{"compound": "CsNaCrN2", "space_group": "C2/m", "method": "DFT (r2SCAN)", "net magnetic moment [μB/atom]": 0.00}